In4Pt5Pd4 (space group I4/m) | r2SCAN | elastic constant C16: 5.9 GPa
HgCuAgSiS4 (space group I-4) | HSE06 with spin-orbit coupling where it matters, averaged at 300 K, over all directions | direction-averaged hole mass from HSE06: 1.13 m_e
RuSr3LiO6 (space group R-3c) | r2SCAN and HSE06 | wavenumber of the highest-lying longitudinal polar phonon: 687 cm⁻¹
Ca2RuP4 (space group Pbca) | r2SCAN | shear modulus of elasticity: 57.3 GPa | Young's modulus: 142 GPa | Poisson's ratio: 0.24 | ρ: 3.74 g/cc | bulk modulus: 88.9 GPa | universal anisotropy index A^U: 0.83
MnBa2O4 (space group I4/mmm) | r2SCAN+U, by a search for non-collinear orders | total magnetic moment allowing for noncollinear order: 0.00 μB per formula unit
CsTmZnSe3 (space group Cmcm), Ni on Zn's site | DD-RSH-CAM (remark: 4f levels left out) | acceptor ionization energy (-/0): 3.00 eV | acceptor level (-/0) below E_c: 0.67 eV
CaAsS3 (space group P21/c) | r2SCAN+rVV10 | bulk modulus B: 37 GPa
Tl2Cu3Se6O18 (space group P-1) | r2SCAN shifted to the HSE06 gap | zero-frequency electronic refractive index: 1.95 | high-frequency relative permittivity: 3.78 | index of refraction n for 589 nm light: 2.00 | static electronic birefringence: 0.146 | refractive-index anisotropy at 589 nm: 0.177 | Abbe no.: 21
Zn6Cu8Mn (space group R-3) | r2SCAN | m(Mn): 3.87 μ_B
Mn2Ca3O7 (space group Cmcm) | r2SCAN+U | energy above hull (E_hull): 10 meV/atom | ρ: 4.28 g/cc
NiMo4V5 (space group P4/mmm) | r2SCAN | elastic constant C11: 378 GPa | elastic constant C12: 160 GPa | elastic constant C13: 146 GPa | elastic constant C33: 366 GPa | elastic constant C44: 44.2 GPa | elastic constant C66: 54.3 GPa
CdYLa6 (space group Fm-3m) | PBEsol | formation enthalpy: -0.1 eV per atom